r2SCAN with the coupling to phonons gives Sc3AlC4 in Cm (spin-orbit: if heavy) a Sommerfeld coefficient γ in r2SCAN, with any correction for spin-orbit coupling of 3.06 mJ/(mol K²).
Eliashberg theory (on r2SCAN's linear response, with PBEsol's spin-orbit correction) gives Sc5GeTe5 in C2/m a Sommerfeld coefficient γ in r2SCAN, with any correction for spin-orbit coupling of 8.81 mJ/(mol K²), a superconducting temperature by anisotropic Eliashberg theory in r2SCAN, with any correction for spin-orbit coupling of 0.0 K, an electron-phonon coupling λ of 0.17, a superconducting temperature by isotropic Eliashberg theory of 0.0 K, a product of λ and the phonons' mean square energy in r2SCAN, with any correction for spin-orbit coupling of 71 meV² and a logarithmic mean energy of the phonons that couple in r2SCAN, with any correction for spin-orbit coupling of 16.7 meV.
r2SCAN with the coupling to phonons predicts that Co2Ni2ZnSi5 in P-3m1 (spin-orbit: if heavy) has a Sommerfeld coefficient γ in r2SCAN, with any correction for spin-orbit coupling of 6.65 mJ/(mol K²).
r2SCAN with the coupling to phonons gives Ba2Zn6Ge3 in P-62m a Sommerfeld coefficient γ in r2SCAN, with any correction for spin-orbit coupling of 9.41 mJ/(mol K²).
r2SCAN with the coupling to phonons gives ZrGe in Pnma a Sommerfeld coefficient γ in r2SCAN, with any correction for spin-orbit coupling of 0.89 mJ/(mol K²).